Simulation summary

compound	space group	theory	result
Lu2AlGaN4	C2/m	r2SCAN meta-GGA	unit cell volume 177.3 Å³; number of formula units Z 2
Hf3Ti2Se8Te2	Cm	r²SCAN+D3(BJ)	unit cell volume 759.2 Å³; number of formula units Z 2
SrZnOS	Cmcm	optB88-vdW	volume of the conventional unit cell (Z = 4) 287.5 Å³
MoAu3	R-3m	DFT (PBEsol)	cell volume (hexagonal axes) 198.0 Å³; number of formula units Z 3; volume per atom 16.50 Å³
MoNbS3Se	Pm	rVV10	unit cell volume (Z = 1) 118.9 Å³
SrTi2SnS6	P4/mmm	DFT (PBEsol)	unit cell volume 207.4 Å³; number of formula units Z 1
AlF3	Pm-3m	DFT (PBE)	cell volume 48.87 Å³; number of atoms in the cell 4
ordered In1.5Al0.5F3	Immm	r2SCAN meta-GGA	cell volume V 355.0 Å³; number of atoms in the cell 20
Rb5CuO2Te	P4/mmm	DFT (PBEsol)	unit-cell volume (Z = 1) 288.2 Å³
Cd3HgTe4	R3m	SG4	volume of the conventional unit cell (hexagonal axes) 823.8 Å³; number of formula units Z 3
Ta3SiC	Cmcm	r2SCAN meta-GGA	unit-cell volume (20 atoms) 283.2 Å³; volume per atom 14.16 Å³
VRh7	Fm-3m	rev-vdW-DF2	unit cell volume 435.8 Å³; number of atoms in the cell 32